DFT results

According to r2SCAN, the (101) face of YPt3B in P4mm (outermost layer YPt, subsurface B and, on the other side, outermost layer Pt, subsurface Pt and B) has an average surface energy of 1.94 J m-2 and a mean tensile surface stress averaged over in-plane directions of 1.4 N/m.
At the r2SCAN with HSE06 band edges level, C on O's site in low-temperature monoclinic BaBiO3 in P21/c (site 4e at 0.21 0.73 0.46, in the growth that favours it most) (remark: further charges may be stable) shows an energy of defect formation with the Fermi level at the gap centre of 7.21 eV.